formula, space group, method, result
trigonal YGa2N3, "P3m1, trigonal", DFT (PBE), unit cell volume 167.0 Å³; number of atoms in the cell 12
KBa2CrCl8, P-1, r2SCAN+U+rVV10, volume of the unit cell (12 atoms) 329.8 Å³; volume per atom 27.48 Å³
rhombohedral Sr3Be3Sb2AsH3, "R3, rhombohedral", HISS+SOC, "unit-cell volume (hexagonal axes, 36 atoms) 649.2 Å³"
triclinic Au5Ga2Sn2, "P-1, triclinic", DFT (PBEsol), cell volume 177.0 Å³; number of atoms in the cell 9
Zr3TiNb2N6, Pm, PET-OMAD-S (machine-learned potential), cell volume 131.5 Å³; number of formula units Z 1
orthorhombic NiFe2O4 (diiron nickel tetraoxide), "Imma, orthorhombic", r2SCAN+U, unit-cell volume (56 atoms) 589.1 Å³
hexagonal LuTaN2, "P63/mmc, hexagonal", HISS, cell volume (Z = 2) 91.45 Å³
monoclinic SrTeS3, "P21/m, monoclinic", r2SCAN+rVV10, cell volume (Z = 2) 251.5 Å³
rhombohedral B2NP, "R3m, rhombohedral", HISS, volume of the conventional unit cell (hexagonal axes) 204.9 Å³; number of atoms in the cell 24; volume per atom 8.537 Å³
In4PAs2Sb, P3m1, GFN1-xTB (tight binding), unit-cell volume 233.0 Å³; number of formula units Z 1; volume per atom 29.13 Å³
tetragonal TlCdF2Br, "P4mm, tetragonal", rev-vdW-DF2, cell volume V (5 atoms) 121.2 Å³
rhombohedral Ba2BN2Br, "R-3m, rhombohedral", DFT (r2SCAN), "cell volume V (hexagonal axes, Z = 3) 458.8 Å³"